Simulation summary

Task: estimate the SG4 result for rhombohedral YCd2SbO6 in R3, #146.
Answer: theoretical minimum vertical band gap 1.832 eV